Simulation summary

We ran EAM (force field) on rhombohedral WNi4 [R-3m] and found that its minimum optical phonon frequency ω_min at the Γ point (imaginary modes negative) is 45.78 cm⁻¹.

We ran PBEsol on tetragonal VMnIn [I4mm] and found that its minimum optical phonon frequency ω_min at the Γ point (imaginary modes negative) is 154.6 cm⁻¹.

When tetragonal Zn2SbBr [P-4m2] is calculated with PBEsol, the minimum optical phonon frequency ω_min at the Γ point (imaginary modes negative) is 49.67 cm⁻¹.

We ran SOGGA11 on cubic TiCu2Ga [F-43m] and found that its minimum optical phonon frequency ω_min at the Γ point (imaginary modes negative) is 157.4 cm⁻¹.

We ran PET-OMAD-S (machine-learned potential) on tetragonal RhAlCu4 [P4/mmm] and found that its minimum optical phonon frequency ω_min at the Γ point (imaginary modes negative) is 125.6 cm⁻¹.

We ran HSE06 on Sc2In2AlN5 [R-3m] and found that its minimum optical phonon frequency ω_min at the Γ point (imaginary modes negative) is 97.16 cm⁻¹.

We ran r²SCAN on CsRb3Sr2Ca2As4 [Fmm2] (at 1.5 GPa) and found that its minimum optical phonon frequency ω_min at the Γ point (imaginary modes negative) is 36.14 cm⁻¹, its mean high-frequency relative permittivity is 5.320 and its directionally averaged long-wavelength refractive index is 2.306.

When hexagonal Ba2CuAu [P6_3/mmc] (uniaxial strain ε = -0.75% along [1-100]) is calculated with r²SCAN, the minimum optical phonon frequency ω_min at the Γ point (imaginary modes negative) is 10.43 cm⁻¹.

We ran HSE12s on Ti2Ag [I4/mmm] (-1.5% uniaxial strain along [001], other dimensions held) and found that its minimum optical phonon frequency ω_min at the Γ point (imaginary modes negative) is 134.9 cm⁻¹.

When orthorhombic Al2PSbO8 [Cmmm] is calculated with PBEsol, the minimum optical phonon frequency ω_min at the Γ point (imaginary modes negative) is 165.7 cm⁻¹, the mean high-frequency relative permittivity is 3.874 and the directionally averaged long-wavelength refractive index is 1.968.

When V2Sn [I4/mmm] (-2% biaxial strain in the (100) plane) is calculated with PBEsol, the minimum optical phonon frequency ω_min at the Γ point (imaginary modes negative) is 187.0 cm⁻¹.

We ran PET-MAD-S 1.6+D3(BJ) (machine-learned potential) on monoclinic ordered In0.5Ga0.5I3 [C2] (cell parameters taken from InGaAt6) and found that its minimum optical phonon frequency ω_min at the Γ point (imaginary modes negative) is 43.31 cm⁻¹.